Calculated properties

MgZn2BeO4 [I-42m, no. 121]
functional: r²SCAN
highest polar LO phonon frequency: 805 cm^-1